{"compound": "MgNi5Sb", "space_group": "P4/mmm, No. 123", "method": "r2SCAN", "bare plasma frequency ωpl [eV]": 3.28, "rms Fermi velocity ⟨v_F²⟩^(1/2) [×10⁵ m/s]": 2.86, "product of resistivity and mean free path [×10⁻¹⁶ Ω m²]": 17.5, "minimum plasma frequency [eV]": 3.15, "largest intraband plasma frequency [eV]": 3.52, "ρλ along the most favorable axis [×10⁻¹⁶ Ω m²]": 16.5}
{"compound": "Hf4PdC3", "space_group": "R-3m, No. 166", "method": "r2SCAN", "bare plasma frequency ωpl [eV]": 3.17, "rms Fermi velocity ⟨v_F²⟩^(1/2) [×10⁵ m/s]": 3.75, "product of resistivity and mean free path [×10⁻¹⁶ Ω m²]": 20.4, "minimum plasma frequency [eV]": 2.65, "largest intraband plasma frequency [eV]": 3.40, "ρλ along the most favorable axis [×10⁻¹⁶ Ω m²]": 17.1}
{"compound": "ZrNbTc2", "space_group": "P4/mmm, No. 123", "method": "r2SCAN", "bare plasma frequency ωpl [eV]": 6.53, "rms Fermi velocity ⟨v_F²⟩^(1/2) [×10⁵ m/s]": 6.07, "product of resistivity and mean free path [×10⁻¹⁶ Ω m²]": 8.51, "minimum plasma frequency [eV]": 6.46, "largest intraband plasma frequency [eV]": 6.57, "ρλ along the most favorable axis [×10⁻¹⁶ Ω m²]": 8.34}
{"compound": "Pd12Au6Sb", "space_group": "R-3, No. 148", "method": "r2SCAN", "bare plasma frequency ωpl [eV]": 3.97, "rms Fermi velocity ⟨v_F²⟩^(1/2) [×10⁵ m/s]": 4.06, "product of resistivity and mean free path [×10⁻¹⁶ Ω m²]": 14.6, "minimum plasma frequency [eV]": 3.70, "largest intraband plasma frequency [eV]": 4.48, "ρλ along the most favorable axis [×10⁻¹⁶ Ω m²]": 11.8}
{"compound": "CoIr", "space_group": "Pnma, No. 62", "method": "r2SCAN", "bare plasma frequency ωpl [eV]": 4.46, "rms Fermi velocity ⟨v_F²⟩^(1/2) [×10⁵ m/s]": 2.92, "product of resistivity and mean free path [×10⁻¹⁶ Ω m²]": 8.13, "minimum plasma frequency [eV]": 4.35, "largest intraband plasma frequency [eV]": 4.60, "ρλ along the most favorable axis [×10⁻¹⁶ Ω m²]": 7.41}
{"compound": "BaHf2CuAs4", "space_group": "Cmcm, No. 63", "method": "r2SCAN", "bare plasma frequency ωpl [eV]": 2.66, "rms Fermi velocity ⟨v_F²⟩^(1/2) [×10⁵ m/s]": 4.47, "product of resistivity and mean free path [×10⁻¹⁶ Ω m²]": 33.7, "minimum plasma frequency [eV]": 1.94, "largest intraband plasma frequency [eV]": 3.19, "ρλ along the most favorable axis [×10⁻¹⁶ Ω m²]": 22.8}
{"compound": "Zr3C2N", "space_group": "C2/c, No. 15", "method": "r2SCAN", "bare plasma frequency ωpl [eV]": 5.20, "rms Fermi velocity ⟨v_F²⟩^(1/2) [×10⁵ m/s]": 8.11, "product of resistivity and mean free path [×10⁻¹⁶ Ω m²]": 15.1, "minimum plasma frequency [eV]": 4.97, "largest intraband plasma frequency [eV]": 5.31, "ρλ along the most favorable axis [×10⁻¹⁶ Ω m²]": 14.3}
{"compound": "Sr2Si", "space_group": "P6_3/mmc, No. 194", "method": "r2SCAN", "bare plasma frequency ωpl [eV]": 0.79, "rms Fermi velocity ⟨v_F²⟩^(1/2) [×10⁵ m/s]": 4.13, "product of resistivity and mean free path [×10⁻¹⁶ Ω m²]": 344, "minimum plasma frequency [eV]": 0.74, "largest intraband plasma frequency [eV]": 0.90, "ρλ along the most favorable axis [×10⁻¹⁶ Ω m²]": 289}
{"compound": "LaCuIn2", "space_group": "I4/mmm, No. 139", "method": "r2SCAN", "bare plasma frequency ωpl [eV]": 4.44, "rms Fermi velocity ⟨v_F²⟩^(1/2) [×10⁵ m/s]": 6.33, "product of resistivity and mean free path [×10⁻¹⁶ Ω m²]": 17.4, "minimum plasma frequency [eV]": 3.49, "largest intraband plasma frequency [eV]": 4.85, "ρλ along the most favorable axis [×10⁻¹⁶ Ω m²]": 14.9}
{"compound": "CaScIn2", "space_group": "P4/mmm", "method": "r2SCAN", "bare plasma frequency ωpl [eV]": 4.45, "rms Fermi velocity ⟨v_F²⟩^(1/2) [×10⁵ m/s]": 6.20, "product of resistivity and mean free path [×10⁻¹⁶ Ω m²]": 16.7, "minimum plasma frequency [eV]": 4.29, "largest intraband plasma frequency [eV]": 4.76, "ρλ along the most favorable axis [×10⁻¹⁶ Ω m²]": 13.8}
{"compound": "Sr3Cu2TaO9", "space_group": "P-3m1, No. 164", "method": "r2SCAN", "bare plasma frequency ωpl [eV]": 1.92, "rms Fermi velocity ⟨v_F²⟩^(1/2) [×10⁵ m/s]": 2.22, "product of resistivity and mean free path [×10⁻¹⁶ Ω m²]": 32.3, "minimum plasma frequency [eV]": 1.79, "largest intraband plasma frequency [eV]": 1.98, "ρλ along the most favorable axis [×10⁻¹⁶ Ω m²]": 30.7}
{"compound": "Ca2Pd5Sn3", "space_group": "Cmc2_1, No. 36", "method": "r2SCAN", "bare plasma frequency ωpl [eV]": 3.29, "rms Fermi velocity ⟨v_F²⟩^(1/2) [×10⁵ m/s]": 4.76, "product of resistivity and mean free path [×10⁻¹⁶ Ω m²]": 22.6, "minimum plasma frequency [eV]": 2.07, "largest intraband plasma frequency [eV]": 4.22, "ρλ along the most favorable axis [×10⁻¹⁶ Ω m²]": 13.7}
{"compound": "HfZr5Zn4", "space_group": "P4/mmm, No. 123", "method": "r2SCAN", "bare plasma frequency ωpl [eV]": 2.75, "rms Fermi velocity ⟨v_F²⟩^(1/2) [×10⁵ m/s]": 3.15, "product of resistivity and mean free path [×10⁻¹⁶ Ω m²]": 22.3, "minimum plasma frequency [eV]": 1.16, "largest intraband plasma frequency [eV]": 3.27, "ρλ along the most favorable axis [×10⁻¹⁶ Ω m²]": 16.2}
{"compound": "SrNiP", "space_group": "P2_13, No. 198", "method": "r2SCAN", "bare plasma frequency ωpl [eV]": 1.36, "rms Fermi velocity ⟨v_F²⟩^(1/2) [×10⁵ m/s]": 2.22, "product of resistivity and mean free path [×10⁻¹⁶ Ω m²]": 61.9}
{"compound": "Sr2MnPtO6", "space_group": "I4/m, No. 87", "method": "r2SCAN+U", "bare plasma frequency ωpl [eV]": 2.35, "rms Fermi velocity ⟨v_F²⟩^(1/2) [×10⁵ m/s]": 2.99, "product of resistivity and mean free path [×10⁻¹⁶ Ω m²]": 33.6, "minimum plasma frequency [eV]": 1.09, "largest intraband plasma frequency [eV]": 3.77, "ρλ along the most favorable axis [×10⁻¹⁶ Ω m²]": 15.6}
{"compound": "YPdAg", "space_group": "I4mm, No. 107", "method": "r2SCAN", "bare plasma frequency ωpl [eV]": 4.41, "rms Fermi velocity ⟨v_F²⟩^(1/2) [×10⁵ m/s]": 5.42, "product of resistivity and mean free path [×10⁻¹⁶ Ω m²]": 14.5, "minimum plasma frequency [eV]": 4.32, "largest intraband plasma frequency [eV]": 4.60, "ρλ along the most favorable axis [×10⁻¹⁶ Ω m²]": 12.6}
{"compound": "La2ZrPt4Ge3", "space_group": "P-4m2, No. 115", "method": "r2SCAN", "bare plasma frequency ωpl [eV]": 3.00, "rms Fermi velocity ⟨v_F²⟩^(1/2) [×10⁵ m/s]": 3.51, "product of resistivity and mean free path [×10⁻¹⁶ Ω m²]": 21.3, "minimum plasma frequency [eV]": 2.33, "largest intraband plasma frequency [eV]": 3.28, "ρλ along the most favorable axis [×10⁻¹⁶ Ω m²]": 18.2}
{"compound": "Zr6NiSn2H10", "space_group": "P-62c, No. 190", "method": "r2SCAN", "bare plasma frequency ωpl [eV]": 1.55, "rms Fermi velocity ⟨v_F²⟩^(1/2) [×10⁵ m/s]": 1.65, "product of resistivity and mean free path [×10⁻¹⁶ Ω m²]": 36.5, "minimum plasma frequency [eV]": 1.51, "largest intraband plasma frequency [eV]": 1.63, "ρλ along the most favorable axis [×10⁻¹⁶ Ω m²]": 33.0}
{"compound": "Ba2Sc2Bi2As", "space_group": "I4/mmm, No. 139", "method": "r2SCAN+rVV10", "bare plasma frequency ωpl [eV]": 1.95, "rms Fermi velocity ⟨v_F²⟩^(1/2) [×10⁵ m/s]": 2.24, "product of resistivity and mean free path [×10⁻¹⁶ Ω m²]": 35.2, "minimum plasma frequency [eV]": 1.24, "largest intraband plasma frequency [eV]": 2.22, "ρλ along the most favorable axis [×10⁻¹⁶ Ω m²]": 28.8}
{"compound": "YSc2PtAu2In3", "space_group": "Amm2, No. 38", "method": "r2SCAN", "bare plasma frequency ωpl [eV]": 3.46, "rms Fermi velocity ⟨v_F²⟩^(1/2) [×10⁵ m/s]": 4.73, "product of resistivity and mean free path [×10⁻¹⁶ Ω m²]": 20.0, "minimum plasma frequency [eV]": 2.19, "largest intraband plasma frequency [eV]": 5.13, "ρλ along the most favorable axis [×10⁻¹⁶ Ω m²]": 9.67}
{"compound": "Ba7Bi2AsO2", "space_group": "I4/mmm", "method": "r2SCAN+rVV10", "bare plasma frequency ωpl [eV]": 1.79, "rms Fermi velocity ⟨v_F²⟩^(1/2) [×10⁵ m/s]": 3.26, "product of resistivity and mean free path [×10⁻¹⁶ Ω m²]": 52.3, "minimum plasma frequency [eV]": 1.12, "largest intraband plasma frequency [eV]": 2.05, "ρλ along the most favorable axis [×10⁻¹⁶ Ω m²]": 40.5}
{"compound": "Mo3Fe2N", "space_group": "P4132", "method": "r2SCAN", "bare plasma frequency ωpl [eV]": 1.64, "rms Fermi velocity ⟨v_F²⟩^(1/2) [×10⁵ m/s]": 1.38, "product of resistivity and mean free path [×10⁻¹⁶ Ω m²]": 29.2, "charge-current spin polarization Pj [%]": -2}
{"compound": "SrNi2Zn", "space_group": "R-3m", "method": "r2SCAN", "bare plasma frequency ωpl [eV]": 4.70, "rms Fermi velocity ⟨v_F²⟩^(1/2) [×10⁵ m/s]": 5.69, "product of resistivity and mean free path [×10⁻¹⁶ Ω m²]": 13.2, "minimum plasma frequency [eV]": 2.79, "largest intraband plasma frequency [eV]": 5.40, "ρλ along the most favorable axis [×10⁻¹⁶ Ω m²]": 10.3}
{"compound": "Y2Au5Si3", "space_group": "Cmc2_1, No. 36", "method": "r2SCAN", "bare plasma frequency ωpl [eV]": 3.02, "rms Fermi velocity ⟨v_F²⟩^(1/2) [×10⁵ m/s]": 5.36, "product of resistivity and mean free path [×10⁻¹⁶ Ω m²]": 30.0, "minimum plasma frequency [eV]": 1.45, "largest intraband plasma frequency [eV]": 4.31, "ρλ along the most favorable axis [×10⁻¹⁶ Ω m²]": 15.6}
{"compound": "La12Ni6Al", "space_group": "Im-3, No. 204", "method": "r2SCAN", "bare plasma frequency ωpl [eV]": 2.11, "rms Fermi velocity ⟨v_F²⟩^(1/2) [×10⁵ m/s]": 2.25, "product of resistivity and mean free path [×10⁻¹⁶ Ω m²]": 26.6}
{"compound": "BaCaAu4Sn2", "space_group": "R-3m, No. 166", "method": "r2SCAN", "bare plasma frequency ωpl [eV]": 4.06, "rms Fermi velocity ⟨v_F²⟩^(1/2) [×10⁵ m/s]": 6.09, "product of resistivity and mean free path [×10⁻¹⁶ Ω m²]": 19.4, "minimum plasma frequency [eV]": 2.88, "largest intraband plasma frequency [eV]": 4.54, "ρλ along the most favorable axis [×10⁻¹⁶ Ω m²]": 16.0}
{"compound": "Sc4MgAg3", "space_group": "Pmmm, No. 47", "method": "r2SCAN", "bare plasma frequency ωpl [eV]": 3.76, "rms Fermi velocity ⟨v_F²⟩^(1/2) [×10⁵ m/s]": 3.67, "product of resistivity and mean free path [×10⁻¹⁶ Ω m²]": 13.9, "minimum plasma frequency [eV]": 3.46, "largest intraband plasma frequency [eV]": 4.26, "ρλ along the most favorable axis [×10⁻¹⁶ Ω m²]": 11.8}
{"compound": "La4Pd3Au", "space_group": "Pmm2, No. 25", "method": "r2SCAN", "bare plasma frequency ωpl [eV]": 4.20, "rms Fermi velocity ⟨v_F²⟩^(1/2) [×10⁵ m/s]": 4.73, "product of resistivity and mean free path [×10⁻¹⁶ Ω m²]": 13.8, "minimum plasma frequency [eV]": 3.35, "largest intraband plasma frequency [eV]": 4.98, "ρλ along the most favorable axis [×10⁻¹⁶ Ω m²]": 9.91}
{"compound": "coldwellite (Pd3Ag2S)", "method": "r2SCAN", "bare plasma frequency ωpl [eV]": 1.74, "rms Fermi velocity ⟨v_F²⟩^(1/2) [×10⁵ m/s]": 2.21, "product of resistivity and mean free path [×10⁻¹⁶ Ω m²]": 40.7}
{"compound": "SrY3Fe4O12", "space_group": "Pm, No. 6", "method": "r2SCAN+U", "bare plasma frequency ωpl [eV]": 1.62, "rms Fermi velocity ⟨v_F²⟩^(1/2) [×10⁵ m/s]": 2.80, "product of resistivity and mean free path [×10⁻¹⁶ Ω m²]": 53.9, "minimum plasma frequency [eV]": 0.67, "largest intraband plasma frequency [eV]": 2.58, "ρλ along the most favorable axis [×10⁻¹⁶ Ω m²]": 22.0}
{"compound": "BaLa2Ag3", "space_group": "P4/mmm, No. 123", "method": "r2SCAN", "bare plasma frequency ωpl [eV]": 4.08, "rms Fermi velocity ⟨v_F²⟩^(1/2) [×10⁵ m/s]": 4.55, "product of resistivity and mean free path [×10⁻¹⁶ Ω m²]": 14.4, "minimum plasma frequency [eV]": 3.14, "largest intraband plasma frequency [eV]": 4.48, "ρλ along the most favorable axis [×10⁻¹⁶ Ω m²]": 12.2}
{"compound": "Mg2Pd5", "space_group": "C2/c", "method": "r2SCAN", "bare plasma frequency ωpl [eV]": 4.02, "rms Fermi velocity ⟨v_F²⟩^(1/2) [×10⁵ m/s]": 5.32, "product of resistivity and mean free path [×10⁻¹⁶ Ω m²]": 17.1, "minimum plasma frequency [eV]": 3.69, "largest intraband plasma frequency [eV]": 4.20, "ρλ along the most favorable axis [×10⁻¹⁶ Ω m²]": 15.6}